Calculated properties

According to r²SCAN+rVV10, AgTaSb2Te6 [P1, No. 1] has a total magnetic moment per atom of 0.00 μB/atom.

At the r²SCAN level, monoclinic copper niobate [P21/c, No. 14] shows a total magnetic moment per atom of 0.00 μB/atom.

At the HSE06 level, silver thioarsenate [I-42m, No. 121] shows a total magnetic moment per atom of 0.00 μB/atom.

According to r²SCAN+U+rVV10, Cu3Si4O10(OH)2 [P-1, No. 2] (remark: the magnetic order is undecided) has a total magnetic moment per atom of 0.05 μB/atom.

According to HSEsol, GdRh2Si2 [I4/mmm, No. 139] (remark: in its own antiferromagnetic order) has a total magnetic moment per atom of 0.00 μB/atom.

At the PBEsol+SOC level, C14H26NiO6 [P-1, No. 2] shows a total magnetic moment per atom of 0.04 μB/atom.

At the r²SCAN level, TiIn [P4/mmm, No. 123] shows a total magnetic moment per atom of 0.00 μB/atom.

According to LDA, NiAu2(001) surface [C2/m, No. 12] (6.7 Å thick film) has a total magnetic moment per atom of 0.11 μB/atom.

At the r²SCAN+D4 level, SbTe [R-3m, No. 166] shows a total magnetic moment per atom of 0.00 μB/atom.

According to r²SCAN, EuSiTeO6 [P312, No. 149] has a total magnetic moment per atom of 0.00 μB/atom.

According to r²SCAN+rVV10, AgP15 [P-1] has a total magnetic moment per atom of 0.00 μB/atom.

According to r²SCANh, WMoO4 [P-1, No. 2] has a total magnetic moment per atom of 0.00 μB/atom.

According to r²SCAN, MgNiAu6 [P4/mmm, No. 123] has a total magnetic moment per atom of 0.03 μB/atom.

According to r²SCAN, Hf3Os4Sn [Im-3m, No. 229] has a total magnetic moment per atom of 0.00 μB/atom.

According to r²SCAN, NiRh2 [P4/nmm, No. 129] has a total magnetic moment per atom of 0.46 μB/atom.

According to PBEsol, MnFe2Al3 [P4/mmm, No. 123] has a total magnetic moment per atom of 0.16 μB/atom.

At the r²SCAN+U level, SrFe(PO4)F2 [P21/c, No. 14] shows a total magnetic moment per atom of 0.00 μB/atom.

According to r²SCAN+U, K2NpCl6 [C2/m, No. 12] has a total magnetic moment per atom of 0.33 μB/atom.

At the r²SCAN level, Li3CrH2O2 [Cmmm, No. 65] shows a total magnetic moment per atom of 0.00 μB/atom.

According to r²SCAN+rVV10, Cs3Ag2PuBr9 [P-3m1] has a total magnetic moment per atom of 0.00 μB/atom.

At the r²SCAN level, Li4Sn3 [Immm, No. 71] shows a total magnetic moment per atom of 0.00 μB/atom.

At the r²SCAN+U level, PdCrO2 delafossite shows a total magnetic moment per atom of 0.00 μB/atom.

According to r²SCAN, Mg2ZrCr [P4/nmm, No. 129] has a total magnetic moment per atom of 0.00 μB/atom.

According to PBEsol, iron(III) tantalate [C2/m, No. 12] has a total magnetic moment per atom of 0.83 μB/atom.